r2SCAN run on La2MgNiO6 [R-3] finished: unit-cell volume (hexagonal axes, 30 atoms) = 342.0 Å³